Computed values

Formula & Symmetry & System & Theory & γ [mJ/(mol K²)] \\
\hline
LaLuCu2O5 & Cm & +2.4% uniaxial strain along [010] & PBEsol+DMFT & 11.259 \\
Cs2NiRhS4 & P2/m, no. 10 & 1 + 1 superlattice & PBEsol+DMFT & 27.160 \\
Nb2Co3Si & P63/mmc & - & PBEsol+DMFT & 19.422 \\
Co5Pt2 & C2/m & (001) surface, 11.4 Å film & PBEsol+DMFT & 147.07 \\
diruthenium trioxide (Ru2O3) & C2/m, no. 12 & on the lattice of V2O3 & PBEsol+DMFT & 8.390 \\
(100) SrRhGa surface & P4/nmm, no. 129 & 4.4 Å film & PBEsol+DMFT & 5.592 \\
BeFe2Si & Fm-3m, no. 225 & on the lattice of CoFe2Si & PBEsol+DMFT & 19.196 \\
(101) SrNi4Ga2 surface & I4/mcm, no. 140 & 7.9 Å film & PBEsol+DMFT & 15.694 \\
HfTi2Au & P4/mmm, no. 123 & - & PBEsol+DMFT & 11.600 \\
CrMn2Al & P4/mmm & - & PBEsol+DMFT & 13.688 \\
Pd3Tl2Se2 & R-3m & - & PBEsol+DMFT & 8.785 \\
LiNi7 & Fm-3m, no. 225 & - & PBEsol+DMFT & 107.04 \\
Ti2P & Pnma, no. 62 & - & PBEsol+DMFT & 8.289 \\
ScPd2Co & P4/mmm, no. 123 & - & PBEsol+DMFT & 52.68 \\
TiPtHg & P4/nmm, no. 129 & +3.6% shear strain between [100] and [001] & PBEsol+DMFT & 7.326 \\
Y2CoNi3Si4 & P-4m2 & - & PBEsol+DMFT & 20.26 \\
VCr2InB4 & Pmmm, no. 47 & - & PBEsol+DMFT & 12.024 \\
Co3AlNi2 & P3m1 & - & PBEsol+DMFT & 71.10 \\
Ti2SO2 & C2 & - & PBEsol+DMFT & 7.650 \\
(11-20) LaRuCo2 surface & R3m, no. 160 & 4.1 Å film & PBEsol+DMFT & 80.00 \\
SrNiBr6 & R-3m, no. 166 & on the lattice of RaNiBr6 & PBEsol+DMFT & 2.904 \\
molybdenum(IV) selenide (MoSe2) & P-3m1, no. 164 & - & PBEsol+DMFT & 2.634 \\
Ti4CoAu & P4/mmm, no. 123 & - & PBEsol+DMFT & 14.646 \\
Sc3Pd2In3 & P-62m, no. 189 & - & PBEsol+DMFT & 11.048 \\